First-principles data

We ran Stillinger-Weber (force field) on cinnabar-type CdTe and found that its unit cell volume is 192.3 Å³ and its number of formula units Z is 3. When NaCrSnSe$_{4}$ [No. 6] is calculated with r2SCAN+rVV10, the unit cell volume is 174.4 Å³, the number of atoms in the cell is 7 and the volume per atom is 24.91 Å³. When La$_{2}$S$_{3}$ [No. 164] is calculated with PET-MAD-S 1.6 (machine-learned potential), the unit cell volume (Z = 1) is 135.2 Å³. We ran DFT (PBE) on VSbO5 [Amm2] and found that its unit cell volume (Z = 2) is 182.6 Å³ and its volume per atom is 13.04 Å³.